BiNbO4 (Pnna), point defect Na_Bi by the study of a defect (r2SCAN, against HSE06's band edges) => defect formation energy at mid-gap under the most favorable growth conditions 1.05 eV
CsAg5Te3 (P42/mnm), interstitial H by the study of a defect (r2SCAN, against HSE06's band edges) => defect formation energy at mid-gap under the most favorable growth conditions 1.43 eV